First-principles data

Within PBEsol+DMFT, CoAu3Ni3 [Imm2] is found to have a maximum long-time d-shell magnetic moment in the paramagnetic phase of 1.589 Bohr magnetons and a largest equal-time local magnetic moment of any d shell of 1.849 Bohr magnetons.